compound; space group; method; remark; result
monoclinic RuMgO4; P21/c, #14; r2SCAN meta-GGA; -; "energy above hull 67 meV/atom; cohesive energy 4.81 eV/atom; states at Fermi level 0.12 per eV per atom; unenhanced Sommerfeld coefficient 1.74 mJ/(mol K²); density 4.90 g/cm³"
monoclinic In3Pm2PrTe6; C2/m, #12; r²SCAN+rVV10; 4f levels left out; "energy above hull 41 meV/atom; states at Fermi level 0.02 per eV per atom; unenhanced Sommerfeld coefficient 0.7 mJ/(mol K²); density 6.14 g/cm³; formation energy with spin-orbit coupling -1.141 eV/atom"
trigonal ordered Ba0.5Ca0.5CuGa; P-3m1, #164; r2SCAN meta-GGA; -; "energy above hull 79 meV/atom; cohesive energy 3.22 eV/atom; states at Fermi level 0.66 per eV per atom; unenhanced Sommerfeld coefficient 4.71 mJ/(mol K²); density 5.30 g/cm³"
tetragonal AlCuV; P4/nmm, #129; r2SCAN meta-GGA; -; "energy above hull 51 meV/atom; cohesive energy 4.27 eV/atom; states at Fermi level 0.50 per eV per atom; unenhanced Sommerfeld coefficient 3.54 mJ/(mol K²); density 5.92 g/cm³"